Computed values

[r2SCAN meta-GGA] Y2Sc3Ru2 in C2/m, No. 12: bulk modulus B = 74 GPa